Calculated properties

| compound | symmetry | theory | result |
|---|---|---|---|
| AcNiSbH | P3m1 | DFT-r2SCAN | unscreened plasma frequency 3.71 eV; √⟨v_F²⟩ 4.81 ×10⁵ m/s; λ × ρ0 18.1 ×10⁻¹⁶ Ω m²; minimum plasma frequency 3.50 eV; largest intraband plasma frequency 4.09 eV; resistivity × MFP along the best axis 15.0 ×10⁻¹⁶ Ω m² |
| Ta2WMn | Pmma, #51 | DFT-r2SCAN | unscreened plasma frequency 5.54 eV; √⟨v_F²⟩ 5.92 ×10⁵ m/s; λ × ρ0 10.2 ×10⁻¹⁶ Ω m²; minimum plasma frequency 4.88 eV; largest intraband plasma frequency 6.16 eV; resistivity × MFP along the best axis 8.48 ×10⁻¹⁶ Ω m² |
| Sc | Fm-3m, #225 | DFT-r2SCAN | unscreened plasma frequency 3.67 eV; √⟨v_F²⟩ 3.70 ×10⁵ m/s; λ × ρ0 13.7 ×10⁻¹⁶ Ω m²; spin polarization of the current 28 % |
| Ca3Au2 | P4/mbm | DFT-r2SCAN | unscreened plasma frequency 3.64 eV; √⟨v_F²⟩ 4.56 ×10⁵ m/s; λ × ρ0 18.2 ×10⁻¹⁶ Ω m²; minimum plasma frequency 3.38 eV; largest intraband plasma frequency 4.12 eV; resistivity × MFP along the best axis 14.2 ×10⁻¹⁶ Ω m² |
| ZrRhIn2 | I4/mmm | DFT-r2SCAN | unscreened plasma frequency 3.41 eV; √⟨v_F²⟩ 3.62 ×10⁵ m/s; λ × ρ0 17.6 ×10⁻¹⁶ Ω m²; minimum plasma frequency 3.36 eV; largest intraband plasma frequency 3.53 eV; resistivity × MFP along the best axis 16.9 ×10⁻¹⁶ Ω m² |
| Au13Al5 | C2/m | DFT-r2SCAN | unscreened plasma frequency 6.25 eV; √⟨v_F²⟩ 9.91 ×10⁵ m/s; λ × ρ0 13.0 ×10⁻¹⁶ Ω m²; minimum plasma frequency 5.27 eV; largest intraband plasma frequency 6.70 eV; resistivity × MFP along the best axis 11.2 ×10⁻¹⁶ Ω m² |
| TiIrCuZn | F-43m, #216 | DFT-r2SCAN | unscreened plasma frequency 4.75 eV; √⟨v_F²⟩ 4.49 ×10⁵ m/s; λ × ρ0 10.1 ×10⁻¹⁶ Ω m² |
| Sr3ZnRhO6 | R-3c, #167 | DFT-r2SCAN | unscreened plasma frequency 0.99 eV; √⟨v_F²⟩ 1.11 ×10⁵ m/s; λ × ρ0 59.9 ×10⁻¹⁶ Ω m²; minimum plasma frequency 0.53 eV; largest intraband plasma frequency 1.55 eV; resistivity × MFP along the best axis 26.1 ×10⁻¹⁶ Ω m² |
| La2PtZn3Ge4 | P-4m2, #115 | DFT-r2SCAN | unscreened plasma frequency 3.92 eV; √⟨v_F²⟩ 6.01 ×10⁵ m/s; λ × ρ0 22.2 ×10⁻¹⁶ Ω m²; minimum plasma frequency 2.05 eV; largest intraband plasma frequency 4.58 eV; resistivity × MFP along the best axis 17.1 ×10⁻¹⁶ Ω m² |
| LaCu3Ni4O12 | Im-3, #204 | r²SCAN+U | unscreened plasma frequency 2.45 eV; √⟨v_F²⟩ 3.52 ×10⁵ m/s; λ × ρ0 32.3 ×10⁻¹⁶ Ω m²; spin polarization of the current 100 % |
| Fe3Ni12Pt | P4/mmm | DFT-r2SCAN | unscreened plasma frequency 5.53 eV; √⟨v_F²⟩ 4.28 ×10⁵ m/s; λ × ρ0 9.91 ×10⁻¹⁶ Ω m²; minimum plasma frequency 5.35 eV; largest intraband plasma frequency 5.62 eV; resistivity × MFP along the best axis 9.08 ×10⁻¹⁶ Ω m² |
| La2RuSe | P4mm, #99 | r²SCAN+rVV10 | unscreened plasma frequency 2.12 eV; √⟨v_F²⟩ 4.70 ×10⁵ m/s; λ × ρ0 54.4 ×10⁻¹⁶ Ω m²; minimum plasma frequency 1.82 eV; largest intraband plasma frequency 2.26 eV; resistivity × MFP along the best axis 50.8 ×10⁻¹⁶ Ω m² |
| HfTi4Bi4 | I4/m, #87 | DFT-r2SCAN | unscreened plasma frequency 2.32 eV; √⟨v_F²⟩ 3.13 ×10⁵ m/s; λ × ρ0 32.5 ×10⁻¹⁶ Ω m²; minimum plasma frequency 1.34 eV; largest intraband plasma frequency 3.55 eV; resistivity × MFP along the best axis 15.7 ×10⁻¹⁶ Ω m² |
| TiTa3Mn8 | P3m1, #156 | DFT-r2SCAN | unscreened plasma frequency 1.70 eV; √⟨v_F²⟩ 1.44 ×10⁵ m/s; λ × ρ0 26.5 ×10⁻¹⁶ Ω m²; minimum plasma frequency 1.47 eV; largest intraband plasma frequency 2.09 eV; resistivity × MFP along the best axis 17.5 ×10⁻¹⁶ Ω m² |
| BaAg2Al6 | P4/mmm, #123 | DFT-r2SCAN | unscreened plasma frequency 5.79 eV; √⟨v_F²⟩ 9.62 ×10⁵ m/s; λ × ρ0 15.2 ×10⁻¹⁶ Ω m²; minimum plasma frequency 3.35 eV; largest intraband plasma frequency 6.68 eV; resistivity × MFP along the best axis 12.1 ×10⁻¹⁶ Ω m² |
| RhPd3Pt4 | I4/mmm | DFT-r2SCAN | unscreened plasma frequency 6.07 eV; √⟨v_F²⟩ 3.74 ×10⁵ m/s; λ × ρ0 6.07 ×10⁻¹⁶ Ω m²; minimum plasma frequency 5.56 eV; largest intraband plasma frequency 6.31 eV; resistivity × MFP along the best axis 5.67 ×10⁻¹⁶ Ω m² |
| GdS | Fm-3m | DFT-r2SCAN | unscreened plasma frequency 4.91 eV; √⟨v_F²⟩ 6.70 ×10⁵ m/s; λ × ρ0 15.0 ×10⁻¹⁶ Ω m² |
| ErCoSi | Pnma, #62 | DFT-r2SCAN | unscreened plasma frequency 2.29 eV; √⟨v_F²⟩ 2.23 ×10⁵ m/s; λ × ρ0 22.4 ×10⁻¹⁶ Ω m²; minimum plasma frequency 1.79 eV; largest intraband plasma frequency 2.79 eV; resistivity × MFP along the best axis 15.4 ×10⁻¹⁶ Ω m² |
| CaRh2SiP | I4mm | DFT-r2SCAN | unscreened plasma frequency 3.69 eV; √⟨v_F²⟩ 3.94 ×10⁵ m/s; λ × ρ0 15.7 ×10⁻¹⁶ Ω m²; minimum plasma frequency 3.60 eV; largest intraband plasma frequency 3.87 eV; resistivity × MFP along the best axis 15.5 ×10⁻¹⁶ Ω m² |
| Mg2Pd5Cu | Pbam, #55 | DFT-r2SCAN | unscreened plasma frequency 4.55 eV; √⟨v_F²⟩ 5.19 ×10⁵ m/s; λ × ρ0 14.1 ×10⁻¹⁶ Ω m²; minimum plasma frequency 4.05 eV; largest intraband plasma frequency 4.85 eV; resistivity × MFP along the best axis 12.7 ×10⁻¹⁶ Ω m² |
| Y2Zr4Ga3N3 | C2/c, #15 | DFT-r2SCAN | unscreened plasma frequency 2.99 eV; √⟨v_F²⟩ 4.07 ×10⁵ m/s; λ × ρ0 23.8 ×10⁻¹⁶ Ω m²; minimum plasma frequency 1.57 eV; largest intraband plasma frequency 3.65 eV; resistivity × MFP along the best axis 16.6 ×10⁻¹⁶ Ω m² |
| Zr2Co2Zn3 | C2/m | DFT-r2SCAN | unscreened plasma frequency 3.42 eV; √⟨v_F²⟩ 3.63 ×10⁵ m/s; λ × ρ0 15.8 ×10⁻¹⁶ Ω m²; minimum plasma frequency 2.44 eV; largest intraband plasma frequency 4.04 eV; resistivity × MFP along the best axis 11.5 ×10⁻¹⁶ Ω m² |
| Sc3AgGa2 | P4/mmm, #123 | DFT-r2SCAN | unscreened plasma frequency 2.84 eV; √⟨v_F²⟩ 2.87 ×10⁵ m/s; λ × ρ0 19.9 ×10⁻¹⁶ Ω m²; minimum plasma frequency 2.58 eV; largest intraband plasma frequency 2.96 eV; resistivity × MFP along the best axis 18.5 ×10⁻¹⁶ Ω m² |
| Zr4SnC2S | P-6m2, #187 | DFT-r2SCAN | unscreened plasma frequency 3.52 eV; √⟨v_F²⟩ 4.52 ×10⁵ m/s; λ × ρ0 19.4 ×10⁻¹⁶ Ω m²; minimum plasma frequency 2.13 eV; largest intraband plasma frequency 4.04 eV; resistivity × MFP along the best axis 15.1 ×10⁻¹⁶ Ω m² |
| Zr2SnN | P6_3/mmc, #194 | DFT-r2SCAN | unscreened plasma frequency 5.33 eV; √⟨v_F²⟩ 6.63 ×10⁵ m/s; λ × ρ0 12.4 ×10⁻¹⁶ Ω m²; minimum plasma frequency 3.14 eV; largest intraband plasma frequency 6.14 eV; resistivity × MFP along the best axis 9.44 ×10⁻¹⁶ Ω m² |
| NiMn2Se4 | Fd-3m, #227 | DFT-r2SCAN | unscreened plasma frequency 2.55 eV; √⟨v_F²⟩ 3.12 ×10⁵ m/s; λ × ρ0 28.2 ×10⁻¹⁶ Ω m²; spin polarization of the current 98 % |
| Cu3Au2Ga2 | C2/m, #12 | DFT-r2SCAN | unscreened plasma frequency 6.77 eV; √⟨v_F²⟩ 9.86 ×10⁵ m/s; λ × ρ0 11.1 ×10⁻¹⁶ Ω m²; minimum plasma frequency 6.56 eV; largest intraband plasma frequency 7.08 eV; resistivity × MFP along the best axis 10.4 ×10⁻¹⁶ Ω m² |
| Sr2YNi9 | R-3m, #166 | DFT-r2SCAN | unscreened plasma frequency 2.81 eV; √⟨v_F²⟩ 2.67 ×10⁵ m/s; λ × ρ0 18.2 ×10⁻¹⁶ Ω m²; minimum plasma frequency 2.23 eV; largest intraband plasma frequency 3.06 eV; resistivity × MFP along the best axis 15.9 ×10⁻¹⁶ Ω m² |
| Ba2MgZn3Sn4 | P-4m2, #115 | DFT-r2SCAN | unscreened plasma frequency 4.35 eV; √⟨v_F²⟩ 9.50 ×10⁵ m/s; λ × ρ0 28.0 ×10⁻¹⁶ Ω m²; minimum plasma frequency 1.21 eV; largest intraband plasma frequency 5.25 eV; resistivity × MFP along the best axis 19.7 ×10⁻¹⁶ Ω m² |
| Y6NiBi2 | P-62m, #189 | r²SCAN+rVV10 | unscreened plasma frequency 2.22 eV; √⟨v_F²⟩ 3.05 ×10⁵ m/s; λ × ρ0 33.0 ×10⁻¹⁶ Ω m²; minimum plasma frequency 1.41 eV; largest intraband plasma frequency 3.28 eV; resistivity × MFP along the best axis 15.9 ×10⁻¹⁶ Ω m² |
| FeCoNiGa | F-43m | DFT-r2SCAN | unscreened plasma frequency 6.77 eV; √⟨v_F²⟩ 6.81 ×10⁵ m/s; λ × ρ0 9.87 ×10⁻¹⁶ Ω m²; spin polarization of the current 89 % |
| Cu6Au2Al | C2/m | DFT-r2SCAN | unscreened plasma frequency 7.14 eV; √⟨v_F²⟩ 9.96 ×10⁵ m/s; λ × ρ0 10.0 ×10⁻¹⁶ Ω m²; minimum plasma frequency 6.58 eV; largest intraband plasma frequency 7.52 eV; resistivity × MFP along the best axis 8.82 ×10⁻¹⁶ Ω m² |